First-principles data

Task: estimate the HSE06+SOC result for conduction-band electrons in pentafluorophenylsilver (Cmcm).
Answer: Seebeck coefficient at 900 K and a carrier concentration of 1e+18 cm⁻³ -782 uV/K, Seebeck coefficient at 900 K and a carrier concentration of 1e+19 cm⁻³ -584 uV/K, Seebeck coefficient at 900 K and a carrier concentration of 1e+20 cm⁻³ -385 uV/K and Seebeck coefficient at 900 K and a carrier concentration of 1e+21 cm⁻³ -185 uV/K